{"formula": "Ni2MnHg", "sg": "Fm-3m", "xc": "r²SCAN", "cell volume [Å³]": 221.3, "number of atoms in the cell": 16, "volume per atom [Å³]": 13.83}